| formula | space group | method | result |
|---|---|---|---|
| Sc2MgIr4Al | P4/mmm | r²SCAN | ρλ along the worst axis 13.3 ×10⁻¹⁶ Ω m² |
| Y2Ag3Ga | Pmm2, #25 | r²SCAN | ρλ along the worst axis 23.0 ×10⁻¹⁶ Ω m² |
| Mo2FePt | P4/mmm, #123 | r²SCAN | ρλ along the worst axis 11.0 ×10⁻¹⁶ Ω m² |
| Y2CuSn | P21/m | r²SCAN | ρλ along the worst axis 43.7 ×10⁻¹⁶ Ω m²; transport spin polarization 38 % |
| TaRhGe | P-6m2, #187 | r²SCAN | ρλ along the worst axis 37.2 ×10⁻¹⁶ Ω m² |
| LaYAl2 | Imm2, #44 | r²SCAN | ρλ along the worst axis 24.2 ×10⁻¹⁶ Ω m² |
| Sc5TaC4 | C2/m | r²SCAN | ρλ along the worst axis 77.7 ×10⁻¹⁶ Ω m² |
| Sr2CaIr | Pnma | r²SCAN | ρλ along the worst axis 41.9 ×10⁻¹⁶ Ω m² |
| LuAuAl | P-62m, #189 | r²SCAN | ρλ along the worst axis 22.4 ×10⁻¹⁶ Ω m² |
| La2Pt2Sn | P4/mbm, #127 | r²SCAN | ρλ along the worst axis 24.5 ×10⁻¹⁶ Ω m² |
| Hg2NbCl5 | I4mm, #107 | r2SCAN+rVV10 | ρλ along the worst axis 94.8 ×10⁻¹⁶ Ω m² |
| CuPtCl5 | C2/c, #15 | r2SCAN+U+rVV10 | ρλ along the worst axis 499 ×10⁻¹⁶ Ω m² |
| Ca2MnPd4As3 | P-4m2, #115 | r²SCAN | ρλ along the worst axis 22.2 ×10⁻¹⁶ Ω m² |
| BaPd3Ge | Imma | r²SCAN | ρλ along the worst axis 23.9 ×10⁻¹⁶ Ω m² |
| SrCa2MgNi | P4/mmm, #123 | r²SCAN | ρλ along the worst axis 24.8 ×10⁻¹⁶ Ω m²; transport spin polarization -2 % |
| Hf3Ag2In2 | C2/m, #12 | r²SCAN | ρλ along the worst axis 28.1 ×10⁻¹⁶ Ω m² |